Simulation summary

compound & space group & case & measured & functional & remark & result \\
\hline
Na2CaRuCl8 & P2/m & - & - & r2SCAN+rVV10 & - & heat of formation -1.70 eV/atom \\
orthorhombic Cu2ZnSiS4 & - & point defect Cr_Si, 1 out of 4 & - & r2SCAN & - & total spin moment ms of the cell 2 μ_B; largest atomic spin magnetic moment 2.255 μ_B \\
Sc5SiS4 & I4/m & (100) surface, ending in half a plane of ScS over ScS, ScS and ScSi and, on the other side, ending in half a plane of ScS over ScS and ScSi & - & r2SCAN & - & avg. surface energy γs 0.99 J/m^2; directionally averaged mean tensile surface stress f 1.2 N/m \\
LiPbNdIrO6 & P21 & - & - & r2SCAN & - & heat of formation -1.80 eV/atom \\
Sc2SiGeSe6 & R3 & - & - & rev-vdW-DF2 & doubtful: it includes the strain energy of another functional's geometry & heat of formation -1.01 eV/atom \\
CdS & R3m & uniaxially strained by -1.5% along [1-100] & unstrained CdS (P63mc): band gap = 2.4 eV (295 K) & HSE06 & - & computed smallest direct gap 2.166 eV; elastic strain energy 1.088 meV/atom; applied uniaxial stress (σ > 0 for tension) -0.982 GPa \\
LaAl4AgS8 & R3m & - & - & PBEsol & - & heat of formation -1.19 eV/atom \\
Zr2NbRu & P4/mmm & - & - & r2SCAN & - & color coordinate L* 79; CIE a* 1; colour coordinate b* 2; chroma in the CIE L*a*b* colour space 2 \\
Co5Au2Al6 & P4/mmm & - & - & r2SCAN & the magnetic order is undecided & magnetic moment per atom 0.00 μB/atom \\
Ti2Ru4Ga3 & P-3m1 & - & - & r2SCAN & - & average QTAIM atomic volume of Ti 9.1 Å³; average QTAIM atomic volume of Ru 17.6 Å³; average QTAIM atomic volume of Ga 12.6 Å³ \\
Sr2InBiAs & P21/m & - & - & r2SCAN+rVV10 & - & Vzz(In) 7.01 ×10²¹ V/m²; electric field gradient asymmetry η at the indium nucleus 0.99; magnitude of the In quadrupole coupling constant 131 MHz; highest pure quadrupole resonance frequency of indium 20.0 MHz; Vzz(Bi) -80.9 ×10²¹ V/m²; electric field gradient asymmetry η at the bismuth nucleus 0.62 \\
Fm-3m HfN(100) on Fm-3m K2O(111) & - & - & - & r2SCAN+rVV10 with HSE06 band edges & this method failed a lab check: a barrier's change between two metals on one substrate & n-type Schottky barrier height 1.80 eV; p-type Schottky barrier height 1.41 eV \\
C19H11NO2 & Pc & - & - & HSE06 & - & computed smallest direct gap 2.12 eV; computed Eg (with SOC) 2.12 eV \\
Fe2SSe & P4mm & - & - & r2SCAN+rVV10 & doubtful & density of states within about 0.4 eV of the Fermi energy 0.690 states/eV per atom \\
amorphous Al50Y24Zr18Ba8 oxide & - & - & - & r2SCAN & a learned potential made the glass & static relative permittivity εr 13.304 \\
PrAlO3 & Pm-3m & - & - & r2SCAN & - & mean Bader charge on praseodymium atoms 2.23 e; mean Bader charge on aluminum atoms 2.60 e; mean Bader charge on oxygen atoms -1.61 e \\